Computed values

| crystal | symmetry | functional | result |
|---|---|---|---|
| Ta4WRu3 | I4/mmm | r2SCAN | interband imaginary permittivity ε″ at 3 eV 29; interband imaginary permittivity ε″ at 5 eV 14 |
| BaCuP | P63/mmc | r2SCAN | interband imaginary permittivity ε″ at 3 eV 8.3; interband imaginary permittivity ε″ at 5 eV 6.7 |
| monoclinic In2Mg | P2/m, No. 10 | r2SCAN | interband imaginary permittivity ε″ at 3 eV 4.9; interband imaginary permittivity ε″ at 5 eV 1.0 |
| rhombohedral Zn2CuBa | R3m, No. 160 | r2SCAN | interband imaginary permittivity ε″ at 0.5 eV 40; interband imaginary permittivity ε″ at 0.75 eV 32; interband imaginary permittivity ε″ at 1 eV 18; interband imaginary permittivity ε″ at 1.25 eV 15; interband imaginary permittivity ε″ at 1.5 eV 20; interband imaginary permittivity ε″ at 2 eV 9.4 |
| cubic RuMnNbSi | F-43m, No. 216 | r2SCAN | interband imaginary permittivity ε″ at 0.5 eV 0.32; interband imaginary permittivity ε″ at 0.75 eV 0.61; interband imaginary permittivity ε″ at 1 eV 0.82; interband imaginary permittivity ε″ at 1.25 eV 2.7; interband imaginary permittivity ε″ at 1.5 eV 12; interband imaginary permittivity ε″ at 2 eV 32 |
| BaZn2GaP | I4mm | r2SCAN | interband imaginary permittivity ε″ at 3 eV 16; interband imaginary permittivity ε″ at 5 eV 7.4 |
| tetragonal YSbTe | I4/mmm, No. 139 | r2SCAN+rVV10 | interband imaginary permittivity ε″ at 0.5 eV 11; interband imaginary permittivity ε″ at 0.75 eV 6.4; interband imaginary permittivity ε″ at 1 eV 15; interband imaginary permittivity ε″ at 1.25 eV 9.0; interband imaginary permittivity ε″ at 1.5 eV 7.9; interband imaginary permittivity ε″ at 2 eV 6.1 |
| tetragonal GaMnCr | I4mm, No. 107 | r2SCAN | interband imaginary permittivity ε″ at 3 eV 17; interband imaginary permittivity ε″ at 5 eV 9.5 |